At the r2SCAN level, Pt$_{5}$AgAs (P4/mmm, no. 123) shows a cell volume V of 113.2 Å³ and a number of atoms in the cell of 7.

According to r²SCAN+D4, chalcopyrite lithium indium diselenide (I$\bar{4}$2d, no. 122) has a cell volume of 415.4 Å³ and a number of atoms in the cell of 16.

At the rev-vdW-DF2 level, PdSeS (P2$_{1}$/c, no. 14) shows a unit cell volume (12 atoms) of 245.3 Å³ and a volume per atom of 20.44 Å³.

According to LDA, Si2CGe (P-6m2) has a volume of the unit cell of 72.82 Å³ and a number of formula units Z of 1.